ScAuGeO₅ in #9 was studied in DFT (r2SCAN), where its volume of the unit cell (Z = 4) equals 355.2 Å³ and its volume per atom equals 11.10 Å³.
Hg₂SSe in #156 was studied in DFT-PBE, where its volume of the unit cell (4 atoms) equals 116.4 Å³ and its volume per atom equals 29.11 Å³.
C₄O₂S₄ in #14 was studied in r2SCAN+rVV10, where its volume of the unit cell (20 atoms) equals 327.4 Å³ and its volume per atom equals 16.37 Å³.
AuCs₅O₂Te in #123 was studied in DFT (r2SCAN), where its volume of the unit cell equals 353.6 Å³ and its number of atoms in the cell equals 9.
Cu₂PtPdO₄ in #10 was studied in DFT-PBEsol, where its volume of the unit cell (8 atoms) equals 88.00 Å³ and its volume per atom equals 11.00 Å³.
Within PET-OMAD-S (machine-learned potential), Ga₂CdO₄ in #111 is found to have a volume of the unit cell (Z = 1) of 98.47 Å³ and a volume per atom of 14.07 Å³.
Ca2NiRhSb2 in Ibam was studied in DFT (r2SCAN), where its volume of the unit cell (24 atoms) equals 538.8 Å³.
Within PBE+U, Pb₂Ir₃Eu₅ in #199 is found to have a volume of the unit cell (40 atoms) of 1129 Å³.
Within DFT (r2SCAN), HfZrC2 in P4/mmm is found to have a volume of the unit cell of 51.03 Å³ and a number of formula units Z of 1.
Within hybrid DFT (HSE06), Sn₆Cu₆Pb₃Sr₃Ba₆Sb₂S₃₂ in #146 is found to have a volume of the unit cell (hexagonal axes) of 4498 Å³, a number of atoms in the cell of 174 and a volume per atom of 25.85 Å³.
CdI2-type IrTe₂ was studied in r2SCAN+rVV10, where its volume of the unit cell (Z = 1) equals 73.05 Å³.
Within Tersoff (force field), Si3Ge5 in Pm is found to have a volume of the unit cell of 345.6 Å³ and a number of formula units Z of 2.
Within DFT-PBEsol, MgHg2Te3 in Cm is found to have a volume of the unit cell (12 atoms) of 409.0 Å³.
AuBiF₈ in #11 was studied in r2SCAN+rVV10, where its volume of the unit cell equals 280.0 Å³ and its number of atoms in the cell equals 20.
Within r2SCAN+rVV10, Ga₇P₂N₄Sb in #160 is found to have a volume of the unit cell (hexagonal axes, Z = 3) of 670.5 Å³.
Zn3HgSe4 in P-43m was studied in DFT (r2SCAN), where its volume of the unit cell equals 194.5 Å³, its number of formula units Z equals 1 and its volume per atom equals 24.31 Å³.